* NiPdSb [P4/nmm, No. 129]: r2SCAN Ni 3d partial density of states at the Fermi level per eV per Ni atom 0.81, Pd 4d partial density of states at the Fermi level per eV per Pd atom 0.36, Sb 5s partial density of states at the Fermi level per eV per Sb atom 0.067, Sb 5p partial density of states at the Fermi level per eV per Sb atom 0.59
* Cs2Cu(SeO3)2 [C2/m, No. 12]: r2SCAN volume 21 Å³ per atom